Simulation summary

Compound & Symmetry & Theory & Result \\
\hline
Mn2Pd3Sb & P-3m1 & DFT-r2SCAN & unit cell volume (Z = 2) 193.4 Å³ \\
AuMg5 & P-62m & PET-OMat-S (machine-learned potential) & unit cell volume (Z = 1) 121.2 Å³ \\
HfSiTe & P4/nmm & DFT (LDA) & unit cell volume 122.0 Å³; number of formula units Z 2 \\
Sn4Pb & I4/m & HSEsol & unit cell volume (10 atoms) 270.6 Å³ \\
moissanite-6H (SiC) & - & DFT-r2SCAN & unit cell volume 123.9 Å³; number of formula units Z 6 \\
V3PtB3 & Cmcm & DFT-PBE & unit cell volume (28 atoms) 287.6 Å³ \\
TiTaS4 & P-3m1 & r²SCAN+rVV10 & unit cell volume 115.9 Å³; number of atoms in the cell 6 \\
Ag2ZnI4 & P-42m & PET-MAD-S 1.6 (machine-learned potential) & unit cell volume 255.0 Å³; number of atoms in the cell 7 \\
ordered HgSe0.8Te0.2 & R3m & DFT-r2SCAN & unit cell volume (hexagonal axes, 30 atoms) 925.1 Å³; volume per atom 30.84 Å³ \\
Cu3Ga & Pm-3m & DFT-HSE06 & unit cell volume 50.39 Å³; number of formula units Z 1 \\
TiCo2Sn & I4/mmm & DFT-PBEsol & unit cell volume (Z = 2) 108.3 Å³ \\
Mg2Ag4Sn & Immm & DFT-r2SCAN & unit cell volume (Z = 2) 276.8 Å³ \\